First-principles data

UAg3Cl2F6 (C2/m) | r2SCAN+U shifted to the HSE06 gap | static refractive index n(0) 1.73 | high-frequency dielectric constant ε∞ 3.00 | n(589 nm) 1.77 | birefringence Δn at long wavelengths 0.101 | Δn at 589 nm 0.112 | Abbe coefficient 22
TiNbMoAl (P4mm), Si substituting for Al, 1 in 8 | r2SCAN meta-GGA | ΔE_sub -0.31 eV